DFT results

GGA-PBEsol run on ZnRu₂Ni (P4/mmm, no. 123) finished: cell volume (Z = 1) = 50.51 Å³, volume per atom = 12.63 Å³
GGA-PBEsol run on Pb4SSeTe2 (Pmm2) finished: cell volume V = 241.1 Å³, number of formula units Z = 1
r²SCAN run on In₂Pt₉Mn (P4/mmm, no. 123) finished: unit-cell volume = 189.4 Å³, number of formula units Z = 1
PET-OMat-S+D3(BJ) (machine-learned potential) run on Al₅P₂Sb₃ (I4̄m2, no. 119) finished: conventional cell volume = 504.8 Å³, number of formula units Z = 2
PET-OMat-S (machine-learned potential) run on Ba5SSe4 (Immm) finished: cell volume (20 atoms) = 732.5 Å³, volume per atom = 36.63 Å³
MACE-MPA-0 (machine-learned potential) run on ZrSi₃O₈ (Pm, no. 6) finished: unit-cell volume = 171.0 Å³, number of formula units Z = 1
SevenNet-l3i5 (machine-learned potential) run on GaTi₃C (Cmcm, no. 63) finished: volume of the unit cell = 286.1 Å³, number of atoms in the cell = 20, volume per atom = 14.31 Å³
r2SCAN+rVV10 run on Tl₂GeSiTe₄ (I4̄2m, no. 121) finished: unit-cell volume = 500.5 Å³, number of atoms in the cell = 16, volume per atom = 31.28 Å³
vdW-DF-cx run on 1T-PtSe2 (P-3m1) finished: unit cell volume = 60.06 Å³, number of formula units Z = 1
EAM (force field) run on hexagonal NiMg₂ (P6₂22, no. 180) (remark: doubtful: it relaxed to a cell whose proportions differ from the given one's by over 8%) finished: conventional cell volume (18 atoms) = 345.5 Å³, volume per atom = 19.19 Å³
DFT-LDA run on FeNaF₃ (Cmcm, no. 63) finished: volume of the unit cell = 214.8 Å³, number of formula units Z = 4, volume per atom = 10.74 Å³
GGA-PBEsol run on WS₂O (P4/mmm, no. 123) finished: unit cell volume (Z = 1) = 82.40 Å³, volume per atom = 20.60 Å³
SevenNet-0 (machine-learned potential) run on Ba₉Ge₄O (I4/m, no. 87) finished: cell volume = 1037 Å³, number of atoms in the cell = 28
r2SCANh run on Zn₃TeS₂ (Cc, no. 9) finished: volume of the conventional unit cell (24 atoms) = 534.7 Å³
WC run on Ca₃SrO₄ (Pm3̄m, no. 221) finished: cell volume = 116.2 Å³, number of formula units Z = 1, volume per atom = 14.53 Å³
r2SCAN+U run on WO₃ (C2/m, no. 12) finished: cell volume V (Z = 6) = 330.5 Å³
GGA-PBEsol run on zinc-blende ZnTe finished: volume of the unit cell (Z = 4) = 223.0 Å³, volume per atom = 27.88 Å³
r2SCAN+U run on FeNa₄O₅ (P1̄, no. 2) finished: conventional cell volume = 229.8 Å³, number of atoms in the cell = 20
r2SCAN+D4 run on PO₂Cl₃ (Pc, no. 7) finished: cell volume = 288.7 Å³, number of atoms in the cell = 12, volume per atom = 24.06 Å³
r²SCAN run on Al₆Fe₆Y (Immm, no. 71) finished: unit-cell volume (26 atoms) = 368.9 Å³, volume per atom = 14.19 Å³
r²SCAN run on AlZn₈ (I4/mmm, no. 139) finished: volume of the unit cell = 262.2 Å³, number of formula units Z = 2
MACE-MPA-0 (machine-learned potential) run on Ag₂LiRbTe₂ (P3̄m1, no. 164) finished: volume of the conventional unit cell = 173.1 Å³, number of formula units Z = 1, volume per atom = 28.85 Å³
TPSS run on AlGaNbTi (Pmmm, no. 47) finished: cell volume V = 63.78 Å³, number of atoms in the cell = 4
r2SCAN+rVV10 run on PO₂ (Cm, no. 8) finished: unit cell volume = 148.7 Å³, number of formula units Z = 4
r²SCAN run on SnInZn₂Sr (I4mm, no. 107) finished: cell volume = 242.9 Å³, number of formula units Z = 2
PBE+D3(BJ) run on W₄S₅Te₃ (Cm, no. 8) finished: volume of the conventional unit cell = 481.7 Å³, number of atoms in the cell = 24
rev-vdW-DF2 run on Si5C4Ge (R3m) finished: unit cell volume (hexagonal axes) = 380.5 Å³, number of formula units Z = 3
HSE12s+SOC run on AlCuNiZr (P3̄m1, no. 164) finished: unit-cell volume = 119.4 Å³, number of atoms in the cell = 8
GGA-PBEsol run on HfTiB2 (Pmc21) finished: volume of the unit cell (8 atoms) = 92.68 Å³
PBEsol+D3(BJ) run on AlGaAs₂ (P3m1, no. 156) finished: unit cell volume (4 atoms) = 89.46 Å³
SCAN+rVV10 run on Zn5S4Te (R3m) finished: unit-cell volume (hexagonal axes) = 625.3 Å³, number of formula units Z = 3, volume per atom = 20.84 Å³
PET-OMAD-S (machine-learned potential) run on BaCu2InS4 (I-42m) finished: volume of the unit cell = 345.4 Å³, number of atoms in the cell = 16